Simulation summary

Q: What does PBE+D3(BJ) give for CdMgCl2Br2 (Cm, #8)?
A: The unit cell volume is 308.7 Å³, the number of formula units Z is 2 and the volume per atom is 25.72 Å³.

Q: What does MACE-MPA-0 (machine-learned potential) give for VCsAs2Te7 (C2, #5)?
A: The unit cell volume is 899.0 Å³ and the number of formula units Z is 2.

Task: estimate the r²SCAN+rVV10 result for CsDyCdTe3 (Cmcm).
Answer: volume of the unit cell 882.5 Å³ and number of formula units Z 4

Task: estimate the r2SCAN result for Lu3Mg2GaGe2O12 (P1).
Answer: cell volume (20 atoms) 207.0 Å³

Task: estimate the PBEsol result for NbTaC (P3m1, #156).
Answer: cell volume V (9 atoms) 123.5 Å³

Task: estimate the HSE06+D3(BJ) result for VS2 (R3m, #160).
Answer: conventional cell volume (hexagonal axes) 145.7 Å³ and number of formula units Z 3

Q: What does PET-OMat-S (machine-learned potential) give for LaCo2Si (R-3m)?
A: The unit-cell volume (hexagonal axes) is 209.2 Å³ and the number of formula units Z is 3.

Task: estimate the PBE result for Zn2SnGeO6 (R3).
Answer: unit cell volume (hexagonal axes) 325.3 Å³ and number of formula units Z 3

Task: estimate the PBEsol result for LaCo3Si2 (P6/mmm).
Answer: cell volume V 83.85 Å³ and number of formula units Z 1

Q: What does r²SCAN+rVV10 give for Er2SiBr2 (P-3m1, #164)?
A: The conventional cell volume is 138.2 Å³, the number of atoms in the cell is 5 and the volume per atom is 27.65 Å³.

Task: estimate the HSE06+D3 result for C10H15N3O8 (P1, #1).
Answer: cell volume V (Z = 1) 306.3 Å³

Q: What does r2SCAN give for Ti4CrMoPt2 (P4/mmm) (remark: doubtful: the cells may be in different spin or electronic states, so their differences needn't come from the stated change)?
A: The volume of the conventional unit cell is 120.8 Å³, the number of formula units Z is 1 and the volume per atom is 15.09 Å³.

Q: What does PET-OMat-S (machine-learned potential) give for Ga6CuZn2Ti3 (C2/m, #12)?
A: The volume of the unit cell is 362.3 Å³, the number of formula units Z is 2 and the volume per atom is 15.09 Å³.

Q: What does PBE give for AlV6SiC4 (P-6m2, #187)?
A: The cell volume is 129.2 Å³ and the number of formula units Z is 1.

Q: What does LAK give for AuSbSSe (R3m, #160)?
A: The unit cell volume (hexagonal axes, 12 atoms) is 360.9 Å³ and the volume per atom is 30.07 Å³.

Task: estimate the SevenNet-0 (machine-learned potential) result for Pb4SeTeS2 (Cmmm).
Answer: cell volume (16 atoms) 479.3 Å³ and volume per atom 29.95 Å³